Crystal	Space group	Case	Method	Result
francium magnesium gallium fluoride FrMgGaF6	No. 74	-	DFT (r2SCAN)	mean Fr Bader volume 39.5 Å3; mean Mg Bader volume 4.5 Å3; mean Ga Bader volume 6.4 Å3; mean F Bader volume 14.3 Å3
lithium aluminum selenide	No. 33	-	Boltzmann equation in r2SCAN	off-diagonal share of the lattice thermal conductivity at 300 K from r2SCAN Boltzmann transport 1.17 %; ratio of κ_L in the most conductive direction to that in the least conductive at 300 K (Boltzmann transport, r²SCAN) 1.14; κ_lat along the lowest-conductivity axis (T = 300 K, r²SCAN) 8.60 W/(m K); mean relative phonon linewidth at 300 K (BTE, r2SCAN) 1.25 %; average κ_L at 300 K (BTE, r2SCAN) 9.06 W/(m K)
C14 YMg2	P63/mmc	(10-11) surface, ending in half a plane of Mg over 2 Mg	DFT (r2SCAN)	vertical relaxation of surface magnesium (negative towards the centre of the slab) -0.30 Å
magnesium aluminate spinel	-	Al vacancy defect (Vac_Al)	hybrid DFT (HSE06)	full width at half maximum of the emission band at 300 K for electron capture at charge -2 0.79 eV